Cu5Ag4 (space group C2/m) by r2SCAN meta-GGA -> unit cell volume 254.2 Å³, number of formula units Z 2
GeC2Si5 (space group I-4) by HSE06 hybrid DFT -> unit-cell volume 234.1 Å³, number of atoms in the cell 16
Pd7Ti (space group Fm-3m) by r2SCAN meta-GGA -> unit cell volume (32 atoms) 475.7 Å³
VSc2N3 (space group P-3m1) by PET-MAD-S 1.6 (machine-learned potential) -> volume of the conventional unit cell 61.13 Å³, number of atoms in the cell 6